Simulation summary

1. monoclinic Co<sub>2</sub>Mg<sub>3</sub>Y<sub>4</sub> [#10]: DFT-r2SCAN atomic volume 24.3 Å³ per atom
2. RhCuAl2 [P4/mmm]: DFT-PBEsol bulk modulus B<sub>0</sub> 167 GPa
3. tetragonal Ba<sub>4</sub>P<sub>2</sub>Te [#122]: r2SCAN+rVV10 magnetization M 0.00 μB per atom
4. rhombohedral Ca<sub>4</sub>N<sub>2</sub>IBr [#166]: DFT-r2SCAN atomic volume 21.6 Å³ per atom
5. rhombohedral PtPbF<sub>6</sub> [#166]: DFT-PBE density 7.40 g/cm³, formation energy ΔE<sub>cp</sub> relative to the most competing phases 23 meV/atom, E<sub>coh</sub> 3.70 eV/atom [measured: density = 7.98 g/cm³ (BaGeF6 type, powder)]
6. ZrIrP [F-43m]: DFT-HSE06 calculated E<sub>g</sub>^dir 1.57 eV
7. tetragonal Ga<sub>2</sub>Ru<sub>3</sub>W [#139]: DFT-r2SCAN atomic volume 13.9 Å³ per atom
8. Zn2AlSiP4 [I-42m]: phonons alone in PBEsol, at 300 K electron MFP at 300 K 5.8 nm
9. orthorhombic CrNaON [#24]: r2SCAN+rVV10 formation energy -1.26 eV/atom
10. MoSi2-type Al<sub>2</sub>Os, ISPIN = 1: DFT-r2SCAN formation energy -0.63 eV/atom
11. cubic FeAsSe [#198]: DFT-r2SCAN density 6.94 g/cm³, E<sub>coh</sub> 3.52 eV/atom [measured: FeAsSe (arsenopyrite type, P21/c): density = 7.24 g/cm³ (298 K, X-ray density)]
12. hcp Lu: DFT-r2SCAN Debye temperature from elastic constants 185.9 K [measured: Debye temperature = 166 K (approximate value)]